When the (0 0 1) surface plane of alpha-zirconium nitride iodide is calculated with r2SCAN+D4, the valence band maximum below the vacuum level is 6.15 eV.
When the (1 0 2) surface plane of BaCdO2 (Pnma, orthorhombic) is calculated with r2SCAN+rVV10, the valence band maximum below the vacuum level is 3.93 eV.
When an isolated sheet of magnesium monoxide is calculated with r2SCAN, the valence band maximum below the vacuum level is 5.19 eV.
We ran WC on the (11-20) surface plane of Na2TaNbO6 (R-3, rhombohedral) (11.1 Å slab) and found that its valence band maximum below the vacuum level is 6.20 eV.
We ran PBE on the (1 1 0) surface plane of thortveitite-type cadmium diarsenate (11.1 Å slab) and found that its valence band maximum below the vacuum level is 7.29 eV.
We ran r2SCAN+rVV10 on the (0 0 1) surface plane of KLaBe4N4 (P4/nbm, tetragonal) and found that its valence band maximum below the vacuum level is 1.42 eV.
We ran r2SCAN+D3(BJ) on a sheet of SnO2 (P63mc) (1 layer) and found that its valence band maximum below the vacuum level is 8.74 eV. As measured, SnO2 (P42/mnm) has a surface ionisation energy of 7.9 eV (valence band maximum relative to vacuum).
When the (001) surface of GaSb (Pa-3) (7.5 Å film) is calculated with LDA, the valence band maximum below the vacuum level is 4.47 eV. Experimentally, GaSb (F-43m) has a surface ionisation energy of 4.8 eV (photoemission threshold).
We ran LDA on the (10-10) surface plane of Pb2SnSeTe2 (P-3m1, trigonal) (11.8 Å slab) and found that its valence band maximum below the vacuum level is 4.59 eV.
We ran HSE06@PBE on the (11-20) surface plane of GaAlN2 (P3m1, trigonal) (9.4 Å slab) and found that its valence band maximum below the vacuum level is 6.65 eV.
We ran HSE06 on an isolated sheet of Pb3SnO4 (Pm, monoclinic) (2-layer slab) (remark: doubtful) and found that its valence band maximum below the vacuum level is 5.53 eV.
When an isolated sheet of HgGeSe2 is calculated with r2SCAN (remark: doubtful), the valence band maximum below the vacuum level is 5.76 eV.
We ran r2SCAN+rVV10 on the (1 1 0) surface plane of Y2Sc2InN5 (I4/mmm, tetragonal) (7.1 Å slab) and found that its valence band maximum below the vacuum level is 3.62 eV.